Task: estimate the r²SCAN+rVV10 result for K2PbMgI6 (#149).
Answer: cell volume V 416.3 Å³ and number of atoms in the cell 10

Q: What does GGA-PBEsol give for TiCuAl2 (#99)?
A: The volume of the conventional unit cell is 58.27 Å³, the number of atoms in the cell is 4 and the volume per atom is 14.57 Å³.

Task: estimate the r2SCAN meta-GGA result for VWN3 (Fddd).
Answer: volume of the unit cell (Z = 16) 823.2 Å³

Task: estimate the r²SCAN+rVV10 result for C8H17NSSi (P-1).
Answer: conventional cell volume (Z = 2) 537.6 Å³ and volume per atom 9.600 Å³